{"formula": "c-BAs", "xc": "GFN1-xTB (tight binding)", "unit cell volume [Å³]": 104.5, "number of atoms in the cell": 8}
{"formula": "trigonal Hg₂TlNaSb₂", "sg": "P3̄m1", "xc": "MACE-MPA-0+D3(BJ) (machine-learned potential)", "unit cell volume (Z = 1) [Å³]": 164.2, "volume per atom [Å³]": 27.37}
{"formula": "ScGeNbO6", "sg": "Pna21", "xc": "r²SCAN", "conventional cell volume (36 atoms) [Å³]": 452.9}
{"formula": "hexagonal Mn₂AsTe", "sg": "P6̄m2", "xc": "r²SCAN", "volume of the conventional unit cell (Z = 1) [Å³]": 83.40, "volume per atom [Å³]": 20.85}
{"formula": "monoclinic Ga₃Co₂La₃", "sg": "C2/m", "xc": "r²SCAN", "cell volume V [Å³]": 349.8, "number of atoms in the cell": 16}
{"formula": "trigonal AlIn₃Sb₂As₂", "sg": "P3m1", "xc": "MS0", "volume of the unit cell [Å³]": 242.6, "number of formula units Z": 1, "volume per atom [Å³]": 30.33}
{"formula": "CsAl(PO4)F", "sg": "P3", "xc": "HSEsol", "unit-cell volume (Z = 1) [Å³]": 144.6}
{"formula": "tetragonal KAsTe₂", "sg": "P4/mbm", "xc": "PET-MAD-S 1.6 (machine-learned potential)", "unit cell volume [Å³]": 274.0, "number of atoms in the cell": 8}
{"formula": "trigonal MnZnS₂", "sg": "P3m1", "xc": "GGA-PBE", "unit-cell volume [Å³]": 170.3, "number of formula units Z": 2}
{"formula": "cubic Zn₂PtSc", "sg": "Fm3̄m", "xc": "GGA-PBEsol", "cell volume V (Z = 4) [Å³]": 239.6, "volume per atom [Å³]": 14.98}
{"formula": "trigonal Ni₂PtCo₃", "sg": "P3m1", "xc": "EAM (force field)", "unit-cell volume (6 atoms) [Å³]": 70.37}
{"formula": "trigonal SnNbS₃Se", "sg": "P3m1", "xc": "PBE+D3(BJ)", "unit-cell volume (Z = 1) [Å³]": 125.7}
{"formula": "Cs2LiGdI6", "sg": "P63mc", "xc": "GGA-PBE", "volume of the conventional unit cell [Å³]": 1027, "number of atoms in the cell": 20}
{"formula": "orthorhombic AlHfMg", "sg": "Cmcm", "xc": "r²SCAN", "volume of the conventional unit cell [Å³]": 238.0, "number of atoms in the cell": 12}
{"formula": "TiRu2Ge", "sg": "Fm-3m", "xc": "optB88-vdW", "cell volume V [Å³]": 225.8, "number of formula units Z": 4}
{"formula": "BaBe(PO4)F", "sg": "Cc", "xc": "r²SCAN", "volume of the unit cell (32 atoms) [Å³]": 398.4}
{"formula": "monoclinic Al₂GaAs₂P", "sg": "Cm", "xc": "PET-MAD-S 1.6+D3(BJ) (machine-learned potential)", "unit cell volume [Å³]": 260.7, "number of formula units Z": 2}
{"formula": "Mg3Hg2Se5", "sg": "I-4m2", "xc": "PET-OMAD-S (machine-learned potential)", "unit-cell volume [Å³]": 543.8, "number of formula units Z": 2}
{"formula": "Ti4PtAg", "sg": "P4/mmm", "xc": "GGA-PBEsol", "unit-cell volume (Z = 1) [Å³]": 97.10}
{"formula": "CuSeO4", "sg": "Cmcm", "xc": "SevenNet-0 (machine-learned potential)", "volume of the unit cell (24 atoms) [Å³]": 303.6}
{"formula": "rhombohedral ordered Mg₀.₇₅Zn₀.₂₅O", "sg": "R3̄m", "xc": "PET-OMAD-S+D3(BJ) (machine-learned potential)", "unit-cell volume (hexagonal axes, 24 atoms) [Å³]": 221.7, "volume per atom [Å³]": 9.236}
{"formula": "orthorhombic Nb₂Hf₂ZrN₅", "sg": "Imm2", "xc": "GGA-PBEsol", "conventional cell volume (20 atoms) [Å³]": 222.4, "volume per atom [Å³]": 11.12}
{"formula": "rhombohedral AuBa₂O₂F", "sg": "R3̄m", "xc": "r²SCAN", "unit-cell volume (hexagonal axes, 18 atoms) [Å³]": 401.1}
{"formula": "hexagonal Sn₃P₄", "sg": "P6₃/m", "xc": "GGA-PBE", "cell volume (Z = 2) [Å³]": 422.8, "volume per atom [Å³]": 30.20}